GGA-PBE predicts that FePd [C2/m] has a volume of the unit cell (8 atoms) of 111.1 Å³.

PET-OMATPES (a learned potential that was trained on r2SCAN), at its own relaxed structure and not DFT's predicts that Heusler Ni₂MnIn has a cell volume V of 219.2 Å³, a number of formula units Z of 4 and a volume per atom of 13.70 Å³.

r²SCAN gives NiAs-type ZrTe [P6₃/mmc, No. 194] a volume of the unit cell (Z = 2) of 96.49 Å³ and a volume per atom of 24.12 Å³.

rVV10 gives CuSnO₂ [P4mm, No. 99] a volume of the conventional unit cell (4 atoms) of 64.62 Å³ and a volume per atom of 16.15 Å³.